Simulation summary

formula; symmetry; functional; remark; result
B2 AuCd; Pm-3m; DFT-PBE; -; "unit cell volume 38.93 Å³; number of formula units Z 1"
AlNbO4 (aluminium niobate); Fd-3m; DFT-PBEsol; -; unit cell volume (48 atoms) 587.2 Å³
Ti3SnCN; P-3m1; DFT-r2SCAN; -; "unit cell volume 155.4 Å³; number of formula units Z 2; volume per atom 12.95 Å³"
Hf3TiRh2; P4mm; r²SCAN+SOC; -; unit cell volume (6 atoms) 106.2 Å³
Pd2ZrIn; Fm-3m; DFT-r2SCAN; -; unit cell volume (Z = 4) 285.0 Å³
Hf3S5; I41/a; r²SCAN+rVV10; -; unit cell volume (128 atoms) 2624 Å³
MoTiSi2; Pmm2; SevenNet-l3i5 (machine-learned potential); doubtful: it relaxed to a cell whose proportions differ from the given one's by over 8%; "unit cell volume (Z = 1) 58.61 Å³; volume per atom 14.65 Å³"
Ru2O3; Cmcm; PET-OMat-S (machine-learned potential); -; "unit cell volume 209.0 Å³; number of atoms in the cell 20"
2H-SiC; P63mc; DFT (LDA); -; "unit cell volume 40.33 Å³; number of formula units Z 2"
ZnPt2Cu; I-4m2; MS2; -; "unit cell volume 109.4 Å³; number of formula units Z 2"
CdRaSiTe4; P2; HSE06+D3; -; "unit cell volume (Z = 1) 251.9 Å³; volume per atom 35.99 Å³"
Ge7Si3; Imm2; SevenNet-l3i5 (machine-learned potential); -; "unit cell volume 452.0 Å³; number of formula units Z 2"